Calculations on HfZrSn2S8 (space group P3m1) with PET-OMAD-S+D3(BJ) (machine-learned potential) yield a unit cell volume of 250.8 Å³ and a number of atoms in the cell of 12.